Gd3ReO7 in Cmcm | r²SCAN | electrons per atom (filled shells, O 2p): 4.9 | band centre from the valence band top (filled shells, O 2p): -4.23 eV
Zr3Co2IrGa3 in P-62m | r²SCAN | electrons per atom (filled shells, Ga 4s): 1.1 | band centre from the Fermi level (filled shells, Ga 4s): -7.03 eV | electrons per atom (filled shells, Ga 4p): 2.4 | band centre from the Fermi level (filled shells, Ga 4p): -2.99 eV